Task: estimate the PBEsol result for the (100) surface plane of tetragonal Pd2BaSb2 (P4/nmm) (9.4 Å thick film).
Answer: near-Fermi-level density of states (DOS, window half-width ≈ 0.2 eV) 0.533 states/eV per atom

Q: What does PBEsol give for rhombohedral Al2Co5Zr (R-3m) (remark: doubtful)?
A: The near-Fermi-level density of states (DOS, window half-width ≈ 0.2 eV) is 0.985 states/eV per atom, the spin polarization P close to the Fermi level is -44.63 % and the max. atomic spin moment m_s is 1.689 μ_B.

Q: What does OFR2 give for orthorhombic Sn2Al2Se3S (Fmm2)?
A: The near-Fermi-level density of states (DOS, window half-width ≈ 0.2 eV) is 0.269 states/eV per atom.

Q: What does optB88-vdW give for Zr4CN3 (Pmmm)?
A: The near-Fermi-level density of states (DOS, window half-width ≈ 0.2 eV) is 0.328 states/eV per atom.

Q: What does r²SCAN+rVV10 give for orthorhombic AgRb2Br3Cl (Amm2)?
A: The near-Fermi-level density of states (DOS, window half-width ≈ 0.2 eV) is 0.457 states/eV per atom.

Q: What does HSE06 give for tetragonal CuIr6Fe (P4/mmm) ([110] axis strained uniaxially by -1.2%)?
A: The near-Fermi-level density of states (DOS, window half-width ≈ 0.2 eV) is 0.639 states/eV per atom, the spin polarization P close to the Fermi level is -20.54 % and the max. atomic spin moment m_s is 3.606 μ_B.

Task: estimate the HISS result for trigonal Ni3Pd3Co4 (P3m1).
Answer: near-Fermi-level density of states (DOS, window half-width ≈ 0.2 eV) 0.265 states/eV per atom, spin polarization P close to the Fermi level -23.61 % and max. atomic spin moment m_s 2.092 μ_B

Task: estimate the r²SCAN+rVV10 result for rhombohedral GaCuSrBa (R3m).
Answer: near-Fermi-level density of states (DOS, window half-width ≈ 0.2 eV) 0.824 states/eV per atom and average v_F 2.521 10⁵ m/s